Hf$_3$Co$_2$Ni (space group Cmmm) / r2SCAN / (ρλ)_max (worst transport axis): 49.1 ×10⁻¹⁶ Ω m² / transport spin polarization P$_t$: -5 %
BaIrIn$_4$ (space group Pmma), (001) facet / RPBE / DFT (RPBE) adsorption energy for C*: 3.15 eV
SnCl$_3$Br (space group Pmn2$_1$) / rev-vdW-DF2 / volume per atom: 32.5 A^3/atom
LaWFe$_{11}$ (space group Imm2) / r2SCAN (remark: metallic, and in good metals electrons carry most of the heat) / bulk modulus divided by modulus of rigidity: 1.85 / longitudinal speed of sound: 5.11 km s⁻¹ / transverse sound velocity: 2.86 km s⁻¹ / average acoustic velocity: 3.18 km s⁻¹ / Debye temperature (Θ$_D$): 395 K / minimal lattice thermal conductivity (k$_{min}$): 1.0 W/m·K
LaAg2Al (space group Fm-3m) / r²SCAN+SOC / calculated electronic band gap: 0.00 eV
MgCd$_2$ZnSe$_4$ (space group I-4), magnesium vacancy defect (VMg) / r²SCAN+rVV10 with HSE06 band edges (remark: further charges may be stable) / (-/2-) double acceptor level above the valence band: 1.23 eV / (-/2-) double acceptor level below the conduction band: 0.99 eV
Mn$_3$Ga (112) with a Mo$_2$GaC (0001) overlayer / r²SCAN+rVV10 / interface separation energy: 4.45 J/m2 / shortest interatomic distance across the interface: 2.52 angstrom / contact potential across the interface: 0.10 eV
CaZn2 (space group Imma) / r2SCAN / critical temperature T$_c$ (Coulomb pseudopotential μ* = 0.10): 0.37 K / critical temperature T$_c$ (Coulomb pseudopotential μ* = 0.16): 0.00 K
MgHgSe2 (space group P3m1), neutral Hg vacancy, Hg-rich / r²SCAN+rVV10 / formation energy: 2.30 eV
LaPd2In2 (space group I4/mmm) / r2SCAN / unscreened Drude ħω_p: 5.43 eV / minimum principal-axis bare plasma energy ħω_p,min: 3.83 eV / lowest plasmon energy ħω_pl: 11.23 eV / −Re(ε)/Im(ε) at a wavelength of 633 nm: 0.70 / solar absorptance α$_s$ (opaque): 35 % / luminous transmittance of a 10 nm thick film: 42 %
Pnma Sr2Sn(100) on P3221 SiO2(10-10) / r²SCAN+rVV10 / shortest interatomic distance across the interface: 2.32 angstrom
Lu$_4$PdGa$_{12}$ (space group Im-3m) / r2SCAN / average Bader volume of Lu: 15.1 Å³ / average Bader volume of Pd: 20.1 Å³ / average Bader volume of Ga: 18.5 Å³
orthorhombic bismuth sulfide / MS2 / elastic stiffness c33: 62.7 GPa / elastic stiffness c44: 31.3 GPa / elastic stiffness c66: 5.6 GPa
ordered Hg$_{0.5}$Cd$_{0.5}$S (space group R3m) / HSE06 + SOC / number density of carriers of each sign without doping at 600 K: 4.6e+14 per cm³ / number density of carriers of each sign without doping at 900 K: 3.3e+16 per cm³
Ba$_2$YGaS$_5$ (space group P-1) / r²SCAN+rVV10 / E_above_hull: 0.0 meV per atom / cohesion energy: 5.11 eV atom⁻¹ / calculated density: 4.20 g/cm^3
La$_3$TiBi$_5$ (space group P6$_3$/mcm), isolated Fe solute atom / r²SCAN+rVV10 (remark: it replaces Ti) / heat of solution ΔH$_{sol}$ at the solubility limit: 1.22 eV / solute misfit volume: -0.1 Å³ per solute atom / magnetic moment m of the solute: 3.3 μ_B
Be1 Hg1 S4 Zn2 (space group I-42m) / B3LYP+SOC / minimum optical phonon frequency ω$_{min}$ at the Γ point (imaginary modes negative): 65.60 cm⁻¹
VN (space group I41md) / HSE06 / calculated electronic band gap: 0.39 eV; vs lab value: VN (NaCl type, Fm-3m): band gap = 0 eV (a metal, no gap)
ScCo$_2$ (space group Fd-3m) / revPBE / net magnetic moment μ: 0.62 μ_B/atom
cobalt sulfarsenide (space group Pmn2$_1$), cobalt vacancy defect (VCo), in the growth that favours it most / r²SCAN with HSE06 band edges (remark: further charges may be stable) / defect formation energy ΔH$_D$,q (q = -1, E$_F$ = E$_V$): 2.33 eV / defect formation energy ΔH$_D$,q (q = -2, E$_F$ = E$_V$): 2.74 eV / defect formation energy ΔH$_D$,q (q = -3, E$_F$ = E$_V$): 4.34 eV
Ta$_3$NbC$_2$As$_2$ (space group P3m1) / r2SCAN / CIELAB lightness: 78 / a* value: 0.00 / CIELAB yellow-blue coordinate b*: 7 / CIELAB chroma C*: 7
Bi$_2$CuIrO$_8$ (space group Cmmm) / r2SCAN / density of states at the Fermi level with spin-orbit coupling: 0.19 per eV per atom
La2CuGaSe5 (space group Cmc21), La vacancy, site 4a at 0 0.13 0.38 / HSE06 / (2-/3-) triple acceptor level above the valence band: 0.58 eV / (2-/3-) triple acceptor level below the conduction band: 0.82 eV
ordered Sn$_{0.5}$Ge$_{0.5}$ (space group P-1), neutral germanium vacancy defect (VGe) (site 2 of 3), 24-atom cell, Ge-rich / PBEsol / formation energy: 1.45 eV